Calculated properties

When stannite-type ZnAg2GeS4 is calculated with DFT-HSE06, the cell volume V (Z = 2) is 348.2 Å³.

We ran DFT-r2SCAN on CuRh2W [Pmmm] and found that its cell volume V (4 atoms) is 54.79 Å³.

When Re3MnLiO12 [P1] is calculated with r2SCAN+U, the cell volume V (Z = 1) is 362.6 Å³ and the volume per atom is 21.33 Å³.

When Li8Au [I4/mmm] is calculated with DFT-PBEsol, the cell volume V is 320.0 Å³ and the number of formula units Z is 2.

When YSI [Pmmn] is calculated with r2SCAN+D3(BJ), the cell volume V is 205.4 Å³, the number of atoms in the cell is 6 and the volume per atom is 34.24 Å³.

When In3Ru [P4_2/mnm] is calculated with MACE-MPA-0 (machine-learned potential), the cell volume V (Z = 4) is 364.2 Å³.

When In2BP3 [I-4m2] is calculated with DFT-PBEsol, the cell volume V is 240.7 Å³, the number of atoms in the cell is 12 and the volume per atom is 20.06 Å³.

When potassium orthotungstate [C2/m] is calculated with HSEsol, the cell volume V is 503.4 Å³ and the number of formula units Z is 4.

When CdBeSiO4 [I-4] is calculated with DFT-r2SCAN, the cell volume V is 158.8 Å³, the number of formula units Z is 2 and the volume per atom is 11.34 Å³.

When ZnRu3SiGe [I4/mmm] is calculated with PET-OMat-S (machine-learned potential), the cell volume V is 323.8 Å³ and the number of atoms in the cell is 24.

We ran r2SCAN+SOC on Mo3TaTi2 [Cmm2] and found that its cell volume V is 195.0 Å³ and its number of formula units Z is 2.

We ran DFT-r2SCAN on AcGe2 [Cmmm] and found that its cell volume V (Z = 2) is 158.1 Å³.

When Ge2Sn3 [R3m] is calculated with GFN1-xTB (tight binding), the cell volume V (hexagonal axes) is 881.9 Å³ and the number of formula units Z is 6.

We ran DFT-HSE06 on ZrCdN2 [I4_1/amd] and found that its cell volume V (Z = 4) is 206.1 Å³.

We ran DFT-r2SCAN on 211 MAX phase AlZr2C and found that its cell volume V is 139.1 Å³ and its number of atoms in the cell is 8.

We ran DFT (LDA) on Pb2SrO2Cl2 [C2/m] and found that its cell volume V (14 atoms) is 314.6 Å³.

When TiAl2 [Cmmm] is calculated with DFT-PBEsol, the cell volume V (Z = 4) is 186.4 Å³.

When RuNi3La4Si4 [Pmm2] is calculated with DFT-r2SCAN, the cell volume V (Z = 1) is 249.0 Å³.

We ran MACE-MPA-0 (machine-learned potential) on LuBa2AsO6 [Fm-3m] and found that its cell volume V is 551.6 Å³ and its number of atoms in the cell is 40.

When GaNi15Ti4 [P4/mmm] is calculated with DFT-r2SCAN, the cell volume V is 226.2 Å³ and the number of atoms in the cell is 20.

We ran EAM (force field) on TiW7 [P-4m2] and found that its cell volume V (8 atoms) is 134.6 Å³ and its volume per atom is 16.83 Å³.

When CdGaAsSe [R3m] is calculated with WC, the cell volume V (hexagonal axes) is 303.8 Å³ and the number of formula units Z is 3.

We ran DFT-r2SCAN on W2Si3O12 [P1] and found that its cell volume V (34 atoms) is 496.1 Å³ and its volume per atom is 14.59 Å³.

We ran DFT-PBE on CuPt-ordered Ga2PAs [R3m] and found that its cell volume V (hexagonal axes) is 266.9 Å³ and its number of formula units Z is 3.

We ran DFT-r2SCAN on NbYB4 [Pbam] and found that its cell volume V (24 atoms) is 264.2 Å³.

When CoNiO3 [R-3] is calculated with DFT-PBEsol, the cell volume V (hexagonal axes) is 257.5 Å³, the number of formula units Z is 6 and the volume per atom is 8.585 Å³.

We ran DFT-r2SCAN on Ga4V2Sc [I4/mmm] and found that its cell volume V is 214.2 Å³ and its number of atoms in the cell is 14.

When Si2GeC [P-4m2] is calculated with GFN1-xTB (tight binding), the cell volume V (Z = 1) is 65.23 Å³.

We ran DFT-r2SCAN on Nb2Ta2Zr [C2/m] and found that its cell volume V (10 atoms) is 189.2 Å³.

We ran r2SCAN+U on SrCuNi2F8 [Cmmm] and found that its cell volume V (Z = 2) is 315.1 Å³.

We ran rev-vdW-DF2 on Pb4TeSe3 [Pm-3m] and found that its cell volume V is 246.3 Å³, its number of formula units Z is 1 and its volume per atom is 30.79 Å³.

We ran DFT-r2SCAN on beryllium aluminium oxide [Pnma] and found that its cell volume V (Z = 4) is 227.4 Å³.